tetragonal ordered Hf0.2Zr0.8Co (space group P4/mmm), Y-on-Zr substitution (site 1 of 2), 1 in 16; DFT-PBEsol; a-axis lattice constant: 3.150 Å; cell length c: 15.68 Å; doped-site bond distance d_avg, averaged over the 8 nearest neighbours: 2.822 Å; change in average atomic volume: 0.768 %
YAuGa (space group P-6m2); DFT-r2SCAN; total DOS at the Fermi energy calculated with SOC: 0.30 per eV per atom
trigonal Ca3Ag2Zn2Sb4 (space group P-3m1); r²SCAN+rVV10; CIELAB lightness L*: 77; a*: -5; b* value: -3; C*: 6
cadmium/silica gate stack; r²SCAN with HSE06 band edges (remark: a learned potential made the glass; doubtful); p-type barrier height: 5.42 eV
monoclinic Ba4PtP (space group P2/m), -0.5% biaxial strain in the (010) plane; DFT-PBEsol; DOS near EF (about ±0.2 eV): 0.677 states/eV per atom; energy relative to the unstrained structure: 0.196 meV atom⁻¹; average in-plane stress (σxx + σyy)/2 (tensile > 0): -0.147 GPa
monoclinic Ga2GeSi2As2Se2 (space group P2_1); r²SCANh; calculated minimum vertical gap between the valence and conduction bands: 1.97 eV; calculated band gap with SOC: 1.80 eV; crystal density: 4.61 g cm⁻³; energy above the convex hull of competing phases: 85 meV atom⁻¹
dinickel silicide (100) [Pnma] covered by discandium carbide (01-11) [P-3m1]; r²SCAN+rVV10; work of separation: 3.56 J m⁻²; minimum interfacial distance: 1.88 Å; work function difference (film minus the substrate): -1.42 eV
trigonal Cs3AgCo2Br8 (space group P-3m1); r²SCAN+U+rVV10; energy separation to the next valence band of the same spin: 0.15 eV
hexagonal Y3Rh9Si2Sb3 (space group P-62m); DFT-r2SCAN; electric field gradient Vzz at Y: 1.61 ×10²¹ V/m²; asymmetry parameter η of the Y EFG tensor: 0.24; electric field gradient Vzz at Si: -2.29 ×10²¹ V/m²; asymmetry parameter η of the Si EFG tensor: 0.00; electric field gradient Vzz at Sb: -2.42 ×10²¹ V/m²; asymmetry parameter η of the Sb EFG tensor: 0.29
orthorhombic strontium diazide (Sr(N3)2) (space group Fddd), holes; r²SCAN + spin-orbit coupling (remark: The holes are so heavy that they may hop rather than move in bands, which the calculation assumes); thermoelectric power at 600 K and a carrier density of 1e+18 cm⁻³: 842 μV/K; thermoelectric power at 600 K and a carrier density of 1e+19 cm⁻³: 643 μV/K; thermoelectric power at 600 K and a carrier density of 1e+20 cm⁻³: 445 μV/K; thermoelectric power at 600 K and a carrier density of 1e+21 cm⁻³: 247 μV/K
orthorhombic BaGd2Te4 (space group Pnma); r²SCAN+rVV10; avg. Bader vol. (Ba): 28.7 Å3; avg. Bader vol. (Gd): 19.0 Å3; avg. Bader vol. (Te): 46.2 Å3
tetragonal NaMgZnAlS4 (space group I-4); DFT-r2SCAN; ε∞ (r2SCAN): 4.13
Y3Co2Pt (space group P4/mmm); r²SCAN + spin-orbit coupling; spin magnetization: 0.11 T
rhombohedral TaVCo3Cu (space group R3m); DFT-r2SCAN (remark: doubtful: the cells may be in different spin or electronic states, so their differences needn't come from the stated change); formation energy per atom: 0.10 eV per atom
Hf2ZrPt4Sb4 (space group I-42m), Sn on Sb's site, site 4e at 0 0 0.27, in the growth that favours it most; r²SCAN with HSE06 band edges; formation energy with the Fermi level at midgap: 0.18 eV
monoclinic Pd6Au2Zn (space group C2/m); DFT-r2SCAN; g(EF): 0.76 per eV per atom
orthorhombic NbPt5 (space group Cmmm); DFT-r2SCAN; avg. Bader vol. (Nb): 11.3 Å3; avg. Bader vol. (Pt): 16.4 Å3
orthorhombic BaCu2ZrS4 (space group I222); DFT-r2SCAN (remark: signs depend on the cell's orientation); piezo constant e14: 0.30 C/m²; piezo constant e25: -0.40 C/m²; piezo constant e36: -0.11 C/m²
hexagonal LuIr3B2 (space group P6/mmm); DFT-r2SCAN; Lu 5d contribution to N(EF) in states per eV per Lu atom: 0.19; Lu 4f contribution to N(EF) in states per eV per Lu atom: 0.002; Ir 5d contribution to N(EF) in states per eV per Ir atom: 0.33; B 2p contribution to N(EF) in states per eV per B atom: 0.13
La2AgBiS5 (space group Pnma); r²SCAN shifted to the HSE06 gap; calculated onset–gap separation (E_onset − E_gap): 0.35 eV; energy at which direct absorption first reaches 10 per micrometre: 2.90 eV; α_dir(589 nm): 0.21 per μm; ideal solar cell efficiency η (thickness L = 0.5 μm, direct absorption): 15.1 %
orthorhombic KLaSi(CN2)4 (space group P2_12_12), holes; r²SCAN + spin-orbit coupling; thermoelectric power at 300 K and a carrier density of 1e+18 cm⁻³: 682 μV/K; thermoelectric power at 300 K and a carrier density of 1e+19 cm⁻³: 484 μV/K; thermoelectric power at 300 K and a carrier density of 1e+20 cm⁻³: 290 μV/K; thermoelectric power at 300 K and a carrier density of 1e+21 cm⁻³: 112 μV/K
rhombohedral LiNbSeO6 (space group R3), on the lattice of LiNbTeO6; DFT-PBEsol; calculated direct gap Eg,dir: 1.508 eV
tetragonal niobium(II) iodide (NbI2) (space group I-4m2); optB86b-vdW; crystal density: 4.82 g cm⁻³; energy above the convex hull of competing phases: 123 meV atom⁻¹; N(EF): 0.39 per eV per atom
cubic HfZrMoIr(110) (space group F-43m), 6.9 Å film; DFT (LDA) (remark: doubtful: it includes the strain energy of another functional's geometry); surface energy σ: 2.80 J m⁻²
tetragonal TiVN2 (space group P4/mmm), at 600 K; DFT-r2SCAN (remark: metallic, and in good metals electrons carry most of the heat; the lattice part leaves out scattering by electrons, so may be too high); phononic part of the thermal conductivity for heat flow along the crystallographic a axis: 13 W/(m K); lattice thermal conductivity along [010]: 13 W/(m K); κL,c: 14 W/(m K)
monoclinic K4SnSi7As12 (space group C2/c); DFT-r2SCAN; volume per atom: 26.1 Å³/atom
Hf(CN2)2 (space group Pbcn); DFT-r2SCAN; magnetization M: 0.00 μB per atom
Ti5CrCo6 (space group Cmmm); DFT-r2SCAN; spontaneous magnetization: 0.58 T; DOS spin polarization at EF: 63 %
monoclinic Sn3SeTeS (space group C2); DFT-r2SCAN; calculated bandgap: 0.00 eV
orthorhombic LaY2Ni (space group Cmcm); DFT-r2SCAN; ρλ along the worst axis: 26.0 ×10⁻¹⁶ Ω m²; spin polarization P of the electric current: 8 %
orthorhombic Ga2BN2As (space group Imm2); DFT-PBEsol; volume per atom: 12.1 Å³/atom
rhombohedral Y3AlO (space group R-3m), Sn-on-Al substitution, 1 in 7; DFT-r2SCAN; ΔE_sub: -0.52 eV